{"formula": "NpBi2", "sg": "Cmce", "xc": "r2SCAN", "remark": "other calculations of this phase find no net moment", "total spin moment [μB per formula unit]": 3.87}
{"formula": "Pd2CoNi4", "sg": "Imm2", "xc": "GAM", "remark": "another spin order may be lower", "total spin moment [μB per formula unit]": 5.38}
{"formula": "Eu2Pt6Si", "sg": "C2/m", "xc": "r2SCAN", "remark": "another spin order may be lower", "total spin moment [μB per formula unit]": 13.38}
{"formula": "CaGaAlSiN4", "sg": "P3_1", "xc": "r2SCAN", "total spin moment [μB per formula unit]": 0.00}
{"formula": "YSn3As4", "sg": "I4/mmm", "xc": "r2SCAN", "total spin moment [μB per formula unit]": 0.00}
{"formula": "C13H13ClCuN2O3", "sg": "P-1", "xc": "r²SCAN+rVV10", "total spin moment [μB per formula unit]": 1.00}
{"formula": "MnFe6Ga6", "sg": "Immm", "xc": "PBE", "total spin moment [μB per formula unit]": 15.11}
{"formula": "ZnF2·H2O", "sg": "Cmcm", "xc": "r2SCAN", "total spin moment [μB per formula unit]": 0.00}
{"formula": "HfTa2TiO8", "sg": "Cmmm", "xc": "LDA", "remark": "another spin order may be lower", "total spin moment [μB per formula unit]": 0.98}
{"formula": "Hg2Nb2O7 pyrochlore", "xc": "r²SCANh", "total spin moment [μB per formula unit]": 0.00}
{"formula": "Ti2TlC MAX phase", "xc": "r2SCAN", "total spin moment [μB per formula unit]": 0.00}
{"formula": "Li2OsF5", "sg": "I422", "xc": "r2SCAN", "total spin moment [μB per formula unit]": 0.00}